Simulation summary

## CaNi5Cu7 [Imm2]
r2SCAN results
volume: 12 Å³/atom

## NbTa2AsP2 [Amm2]
LDA results
volume: 16 Å³/atom